{"formula": "Rb2Pr2USe6", "sg": "C2/m, monoclinic", "xc": "r²SCAN+rVV10", "principal EFG component V_zz at the Rb site [×10²¹ V/m²]": -3.72, "EFG asymmetry parameter η at the Rb site": 0.15, "unsigned quadrupole coupling constant (QCC) of Rb [MHz]": 12.0, "highest nuclear quadrupole resonance frequency of rubidium [MHz]": 6.02}
{"formula": "Cs3Li2GeAsP2", "sg": "P-1, triclinic", "xc": "HSE06", "calculated band gap [eV]": 1.7}